With r2SCAN+U, we obtain for Cu2 O4 Tl3 (C2/c) a unit cell volume (36 atoms) of 623.5 Å³ and a volume per atom of 17.32 Å³.
Calculations on Ag1 Lu2 Pd1 (P4/mmm) with r2SCAN yield a unit cell volume (Z = 1) of 84.07 Å³.
With HSE06, we obtain for Bi1 Er1 Zr1 (P4/nmm) a volume of the conventional unit cell of 168.3 Å³ and a number of formula units Z of 2.
With GFN1-xTB (tight binding), we obtain for Mo3 S5 Se3 Ta1 (Pm) a unit cell volume (Z = 1) of 217.0 Å³.
With r2SCAN, we obtain for Mg2 S4 Se1 Zn3 (I-4m2) a cell volume V of 426.7 Å³ and a number of formula units Z of 2.
With SevenNet-l3i5 (machine-learned potential), we obtain for Br1 Cl2 Pb1 Tl1 (Pmma) a unit cell volume (10 atoms) of 388.3 Å³ and a volume per atom of 38.83 Å³.
With PET-MAD-S 1.6 (machine-learned potential), we obtain for Ag1 Cd3 Nb3 Ta3 (Amm2) a unit cell volume of 373.3 Å³, a number of atoms in the cell of 20 and a volume per atom of 18.66 Å³.
With r2SCAN, we obtain for Sc1 Sn1 Zr1 (P4/nmm) a cell volume (6 atoms) of 142.7 Å³.
With SCAN+rVV10, we obtain for Ir2 Ni1 (P-3m1) a unit cell volume of 37.80 Å³, a number of atoms in the cell of 3 and a volume per atom of 12.60 Å³.
Calculations on Ga1 Pt2 Sn3 Sr2 (Cm) with r2SCAN yield a conventional cell volume of 388.5 Å³, a number of atoms in the cell of 16 and a volume per atom of 24.28 Å³.
Calculations on Mg2RuZn (F-43m) with r2SCAN yield a unit cell volume (Z = 4) of 248.3 Å³ and a volume per atom of 15.52 Å³.
With r2SCAN, we obtain for H6 Li1 Rb2 Sc1 (Fm-3m) a unit cell volume (40 atoms) of 608.0 Å³.
Calculations on As2 Sc3 Te1 (I4/mmm) with r2SCAN yield a conventional cell volume (Z = 2) of 265.7 Å³.
Calculations on Ca1 Ge1 In1 Pd1 (R3m) with vdW-DF2 yield a cell volume (hexagonal axes) of 309.1 Å³ and a number of atoms in the cell of 12.
With r2SCAN, we obtain for Ca1 Ni4 Sb2 (P4_2/mnm) a unit cell volume of 228.1 Å³, a number of formula units Z of 2 and a volume per atom of 16.29 Å³.
Calculations on As1 P2 Sb3 Sc6 (C2/m) with MACE-MPA-0 (machine-learned potential) yield a volume of the conventional unit cell (24 atoms) of 533.4 Å³.
Calculations on Ge1 Si1 V6 (Pm-3) with r2SCAN yield a unit cell volume (8 atoms) of 104.2 Å³.
Calculations on Ag1 S2 Sc5 Se6 (R3m) with r2SCAN yield a volume of the unit cell (hexagonal axes, Z = 3) of 1028 Å³.
With MACE-MPA-0 (machine-learned potential), we obtain for antifluorite Mg2Ge (Fm-3m) a cell volume V of 260.5 Å³ and a number of formula units Z of 4.
With PBEsol, we obtain for SrIr2Zn (R-3m) a cell volume V (hexagonal axes) of 268.9 Å³ and a number of atoms in the cell of 12.
With MACE-MPA-0 (machine-learned potential), we obtain for In1 N1 Ti2 (R3m) a unit cell volume (hexagonal axes, 12 atoms) of 175.5 Å³.
With r2SCAN, we obtain for Al1 Ir2 Mn1 (P4/mmm) a unit cell volume of 54.53 Å³ and a number of formula units Z of 1.
Calculations on La1 O2 (I4_1/amd) with PET-OMat-S (machine-learned potential) yield a unit cell volume (Z = 4) of 256.4 Å³.
With PBE, we obtain for Ca2VBr2Cl4 (C2/m) a volume of the conventional unit cell of 583.4 Å³ and a number of formula units Z of 2.
With HSE06, we obtain for Co4 Mn1 Ni4 (I4/mmm) (remark: doubtful) a unit-cell volume (Z = 2) of 219.7 Å³.
Calculations on Br4 I2 K2 Nb1 (I4/mmm) with PET-OMat-S (machine-learned potential) yield a conventional cell volume (Z = 2) of 675.8 Å³.
With r2SCAN, we obtain for B1 Si2 Ti6 (P-62m) a volume of the conventional unit cell of 131.2 Å³, a number of atoms in the cell of 9 and a volume per atom of 14.58 Å³.
With r2SCAN, we obtain for Cu1 Hf1 In1 Pd1 (F-43m) a cell volume (16 atoms) of 268.8 Å³.
Calculations on Al3 As6 Ga2 Sb1 (P3m1) with r2SCAN yield a unit cell volume of 294.1 Å³ and a number of atoms in the cell of 12.
With r2SCAN, we obtain for Ir1 Zr2 (I4/mcm) a unit cell volume (Z = 4) of 244.5 Å³.
With r2SCAN+rVV10, we obtain for Mg3PN (R-3c) a cell volume (hexagonal axes) of 427.5 Å³ and a number of formula units Z of 6.
With PBEsol, we obtain for Nb1 Zr1 (Cmmm) a cell volume of 77.59 Å³, a number of formula units Z of 2 and a volume per atom of 19.40 Å³.